Calculated properties

At the GGA-PBE level, Zr3Al2C4 in R-3m, #166 (wavelength: 633, thickness: 10) shows a smallest eigenvalue of the plasma frequency tensor of 1.94 eV, an optical reflectance for 633 nm light of 40 %, a −ε′/ε″ (633 nm) of 0.07, a color coordinate L* of 62, an a* of 11 and a colour coordinate b* of -2.